Calculated properties

When Cu2PtSn (space group Pmmn) is calculated with r2SCAN, the Fermi-level DOS including spin-orbit effects is 0.37 per eV per atom.